Computed values

## CdGeIn2N4 in I-4, #82
the study of doping limits (r2SCAN, against HSE06's band edges) results
p-type dopability limit above the valence band edge: 2.18 eV
n-type Fermi-level limit below EC: -1.67 eV